Calculations on BaNi2H6 (P6/mmm) with DFT-r2SCAN yield a calculated band gap of 0.00 eV.
Calculations on Cs2KSc3Hf2S10 (C2/m) with DFT-HSE06 yield a calculated band gap of 2.58 eV.